- orthorhombic perovskite potassium metaniobate: optB88-vdW average electron effective mass 0.47 m_e
- NiZnMg14O16 (space group P4/mmm), 600 K: r²SCAN+U size of cubic forces relative to harmonic forces in per cent for classical thermal motion 19, percent 4-phonon contribution to τ⁻¹ of heat-carrying phonons 12
- MoKCsF6 (space group P-31c): r²SCAN+U NN Mo–F separation 1.97 Å, NN K–F separation 2.65 Å, NN Cs–F separation 3.02 Å
- NbP2S6 (space group P1), 600 K: r²SCAN+rVV10 median free path ℓ of the phonons that carry heat 21 nm, median speed of heat-carrying phonons 2.6 km s⁻¹, median τph (heat carriers) 7.2 ps
- 4H-carborundum, point defect Y_C, 2a site at (0, 0, 0.19): r²SCAN with HSE06 band edges (remark: further charges may be stable) unpaired electron count at charge +3 0.00, unpaired electron count at charge +2 1, unpaired electron count at charge +1 0.00, unpaired electron count at charge -1 0.00
- BiSBr (space group Pnma): r²SCAN shifted to the HSE06 gap + spin-orbit coupling refractive index na at 589 nm 3.34, refractive index at 589 nm for light polarized along b 3.51, c-axis refractive index at 589 nm 3.32
- CuRuNbHf (space group Pmmm): MACE-MPA-0 (machine-learned potential) lowest optical phonon frequency at Γ (imaginary shown as negative) -51.63 cm-1
- PtRu4Hf (space group F-43m), same cell size and shape as HfCo4Pt: DFT-LDA near-Fermi-level density of states (DOS, window half-width ≈ 0.2 eV) 1.172 states/eV per atom
- VNiTe2 (space group Pmna): r²SCAN+rVV10 average volume per atom 21.9 A^3/atom
- AlNi9Hf2 (space group P4/mmm), point defect V_Al^0, supercell size: 48 atoms, reference: pure elements: r2SCAN meta-GGA formation energy 3.73 eV
- LiSrSb (space group P-6m2): HISS+SOC lowest optical phonon frequency at Γ (imaginary shown as negative) 89.74 cm-1
- Sn4PdNiOs2Ta4 (space group I-4): DFT (PBEsol) hole effective mass (harmonic mean over directions) 0.443 m_e, Voigt–Reuss–Hill shear modulus 75.21 GPa, Hill-averaged Young's modulus 197.7 GPa, elastic modulus C11 270.0 GPa, elastic modulus C12 130.4 GPa
- Sr2SiF8 (space group C2/m): r²SCAN + spin-orbit coupling valence-band spin splitting 0.00 meV, k-linear spin-splitting coefficient of the valence band 0.00 eV Å, SOC-induced conduction-band spin splitting 0.00 meV, CB spin-splitting coefficient α 0.00 eV Å
- non-crystalline Sn0.62Ge0.16In0.11Zn0.11O1.835: r²SCAN with HSE06's shift (remark: a learned potential made the glass) index of refraction at 633 nm 2.035
- Fe13Si3 (space group Pm-3m): r²SCAN+DMFT at 600 K with a fixed double counting relative resistivity variation (assumed scattering rate 1/τ → 0.1/τ) 3 %, DMFT power factor in the paramagnetic state at 600 K 1.6 μW/(cm K²), paramagnetic DMFT electronic thermal conductivity at 600 K 9.5 W/m-K
- MnZrSe3 (space group C2/m), at 300 K: r2SCAN meta-GGA 50% thermal conductivity accumulation frequency at 100 nm grain size 40 cm-1, 90% thermal conductivity accumulation frequency at 100 nm grain size 119 cm-1